| formula | symmetry | case | method | remark | total (electronic + ionic) dielectric constant | measured |
|---|---|---|---|---|---|---|
| trigonal ScAlGaN3 | P3m1 | - | DFT (PBEsol) | - | 37.8 | - |
| KI | P63/mmc | at 2 GPa | DFT (PBE) | - | 4.8 | KI (Fm-3m) at ambient pressure: static permittivity = 4.94 (at 1 MHz) |
| rhombohedral ordered Al0.8In0.2N | R-3m | - | DFT (PBEsol) | - | 23.0 | - |
| monoclinic B4As3Sb | Cm | (001) plane strained biaxially by -3% | DFT (PBEsol) | doubtful | 10.5 | - |